Computed values

- Ag3BiTe3 (space group R-3): r2SCAN+rVV10 volume 28 Å³ per atom